MnMoN$_{2}$ (P6$_{3}$/mmc, no. 194) by DFT (PBEsol) (remark: not the ground state; without LO-TO splitting) -> top zone-centre optical mode 600 cm-1
Cs2CdPdF6 (I4/mmm) by DFT (r2SCAN) -> hull distance 42 meV per atom, cohesive energy E$_{c}$ 3.57 eV/atom, density ρ 5.34 g/cm3
BiCoSe (P213), Co vacancy by r2SCAN with HSE06 band edges (remark: further charges may be stable) -> no-phonon line energy for electron trapping by the defect in charge state +1 0.42 eV
K$_{4}$Be$_{3}$O$_{5}$ (C2/c, no. 15) by DFT (r2SCAN) -> ε(0) 7.8
As2SeS2 (P21/c), F on Se's site, in the growth that favours it most by r2SCAN+rVV10 with HSE06 band edges -> charge-state +1 formation energy (E$_{F}$ at the VB maximum) 0.20 eV, charge-state 0 formation energy (E$_{F}$ at the VB maximum) 1.22 eV, charge-state -1 formation energy (E$_{F}$ at the VB maximum) 2.50 eV
HfZrI$_{4}$Cl$_{2}$ (C2, no. 5) by rev-vdW-DF2 -> average volume per atom 34.5 Å^3/atom
Au$_{2}$PoS (Cm, no. 8) by r2SCAN+rVV10 -> ħω_p 1.89 eV, r.m.s. Fermi speed 4.92 ×10⁵ m/s, figure of merit ρ$_{0λ}$ 71.3 ×10⁻¹⁶ Ω m², lowest plasma frequency ω$_{p}$ 1.17 eV, maximum plasma energy ħω_p 2.22 eV, ρ$_{0λ}$ along the best axis 53.3 ×10⁻¹⁶ Ω m²
Be$_{3}$Cd$_{2}$Zn$_{2}$Se$_{7}$ (R3m, no. 160) by DFT (PBEsol) -> bulk modulus B$_{0}$ 64 GPa
bertrandite Be$_{4}$Si$_{2}$O$_{7}$(OH)$_{2}$, p-type transport by HSE06 with spin–orbit coupling -> Seebeck coefficient at 600 K and a carrier concentration of 1e+18 cm⁻³ 792 μV/K, Seebeck coefficient at 600 K and a carrier concentration of 1e+19 cm⁻³ 593 μV/K, Seebeck coefficient at 600 K and a carrier concentration of 1e+20 cm⁻³ 395 μV/K, Seebeck coefficient at 600 K and a carrier concentration of 1e+21 cm⁻³ 197 μV/K
ZrAgZn$_{2}$ (F-43m, no. 216) by hybrid DFT (HSE06) -> average volume per atom 17.1 Å^3/atom
chalcopyrite cadmium tin arsenide by MACE-MPA-0+D3(BJ) (machine-learned potential) (remark: without LO-TO splitting) -> top zone-centre optical mode 220 cm-1
C2H4AgN5O5 (Cc, #9) by r2SCAN+rVV10 and r2SCAN (remark: signs depend on the cell's orientation) -> e31 coefficient -0.07 C m⁻², e32 coefficient -0.21 C m⁻², e33 coefficient -0.34 C m⁻², e35 coefficient -0.02 C m⁻²
ScHf$_{2}$Co$_{2}$ (P4/mbm, no. 127) by DFT (r2SCAN) -> scandium electric field gradient (V$_{zz}$) 5.81 ×10²¹ V/m², electric field gradient asymmetry η at the scandium nucleus 0.00, Sc quadrupolar coupling magnitude 30.9 MHz, highest-frequency Sc NQR line 6.62 MHz, hafnium electric field gradient (V$_{zz}$) 15.8 ×10²¹ V/m², electric field gradient asymmetry η at the hafnium nucleus 0.51
KIrSe$_{2}$ (P-3m1, no. 164) by DFT (r2SCAN) -> net magnetization 0.00 μB/atom
Nb(S$_{2}$)(P$_{2}$S$_{6}$) (Cmce, no. 64), (001) slab, top layer S, then 2 S by r2SCAN+rVV10 -> surface relaxation Δz of the outer S atoms (relative to the slab center, outward positive) 0.03 Å
CsRb(IO$_{3}$)$_{2}$ (Pm, no. 6) by r2SCAN shifted to the HSE06 gap -> refractive index n$_{c}$ at 589 nm 1.84, index of refraction along a at a wavelength of 589 nm 1.91, n (E ∥ b, λ = 589 nm) 1.97